Computed values

[r2SCAN] Ni4PdPt (space group C2/m): states at Fermi level with spin-orbit coupling = 1.20 per eV per atom
[r2SCAN] Mg4AgAu15 (space group P4/mmm): states at Fermi level with spin-orbit coupling = 0.30 per eV per atom
[r2SCAN] U2Co3Si (space group P6_3/mmc): states at Fermi level with spin-orbit coupling = 0.88 per eV per atom
[r2SCAN] Pd7Sn3 (space group C2/m): states at Fermi level with spin-orbit coupling = 0.45 per eV per atom
[r2SCAN+rVV10] AuBi2As (space group R3m): states at Fermi level with spin-orbit coupling = 0.37 per eV per atom
[r2SCAN] PdPt5Sn2 (space group Pbam): states at Fermi level with spin-orbit coupling = 0.31 per eV per atom
[r2SCAN] Y2Ir3Ge4 (space group Cmce): states at Fermi level with spin-orbit coupling = 0.37 per eV per atom
[r2SCAN] Mg2In9Sn (space group P4/mmm): states at Fermi level with spin-orbit coupling = 0.37 per eV per atom
[r2SCAN] Sr2Pd4CuSb3 (space group P-4m2): states at Fermi level with spin-orbit coupling = 0.46 per eV per atom
[r2SCAN+rVV10] La7SiBi2N2 (space group I4/mmm): states at Fermi level with spin-orbit coupling = 0.75 per eV per atom
[r2SCAN] Y2CoIr3 (space group R-3m): states at Fermi level with spin-orbit coupling = 0.61 per eV per atom, cohesive energy with spin-orbit coupling = 6.07 eV/atom
[r2SCAN] YFeIrGe2 (space group I-4m2): states at Fermi level with spin-orbit coupling = 0.58 per eV per atom
[r2SCAN] ordered Sr1.5Ca0.5Pt (space group C2/m): states at Fermi level with spin-orbit coupling = 0.32 per eV per atom
[r2SCAN] HfAsTe (space group Immm): states at Fermi level with spin-orbit coupling = 0.11 per eV per atom
[r2SCAN] WNi2Ir2 (space group C2/m): states at Fermi level with spin-orbit coupling = 1.18 per eV per atom, cohesive energy with spin-orbit coupling = 6.04 eV/atom
[r2SCAN] ZrNb6Sn6 (space group P6/mmm): states at Fermi level with spin-orbit coupling = 0.37 per eV per atom
[r2SCAN+rVV10] NaPu2Te3 (space group Immm): states at Fermi level with spin-orbit coupling = 1.18 per eV per atom
[r2SCAN] LaPd4Sb2 (space group P4_2/mnm): states at Fermi level with spin-orbit coupling = 0.51 per eV per atom
[r2SCAN] Mg7Au (space group Fm-3m): states at Fermi level with spin-orbit coupling = 0.45 per eV per atom
[r2SCAN] Hf2ZrZn (space group P4/mmm): states at Fermi level with spin-orbit coupling = 1.00 per eV per atom, cohesive energy with spin-orbit coupling = 4.88 eV/atom
[r2SCAN] AcBeUN3 (space group P2_1/m): states at Fermi level with spin-orbit coupling = 0.16 per eV per atom
[r2SCAN] Ta14WRu (space group Cmmm): states at Fermi level with spin-orbit coupling = 0.96 per eV per atom, cohesive energy with spin-orbit coupling = 7.52 eV/atom
[r2SCAN+rVV10] HfNbTe4 (space group C2/m): states at Fermi level with spin-orbit coupling = 0.52 per eV per atom
[r2SCAN] titanium diantimonide (space group Pnma): states at Fermi level with spin-orbit coupling = 0.23 per eV per atom
[r2SCAN] Ag3Au12Sb (space group P4/mmm): states at Fermi level with spin-orbit coupling = 0.27 per eV per atom
[r2SCAN] CaMg14Hf (space group P4/mmm): states at Fermi level with spin-orbit coupling = 0.47 per eV per atom, cohesive energy with spin-orbit coupling = 1.96 eV/atom
[r2SCAN] rhenium dinitride (space group P2_1/c): states at Fermi level with spin-orbit coupling = 0.03 per eV per atom
[r2SCAN] Ta2FeCo9 (space group P4/mmm): states at Fermi level with spin-orbit coupling = 0.46 per eV per atom, cohesive energy with spin-orbit coupling = 5.15 eV/atom
[r2SCAN] Sr2Ir4GeSb3 (space group P-4m2): states at Fermi level with spin-orbit coupling = 0.40 per eV per atom
[r2SCAN] Ta14NbW (space group Cmmm): states at Fermi level with spin-orbit coupling = 1.16 per eV per atom, cohesive energy with spin-orbit coupling = 7.46 eV/atom
[r2SCAN] UGa2 (space group P6/mmm): states at Fermi level with spin-orbit coupling = 0.69 per eV per atom
[r2SCAN+rVV10] Ba2InGa2Sb4 (space group C2/m): states at Fermi level with spin-orbit coupling = 0.19 per eV per atom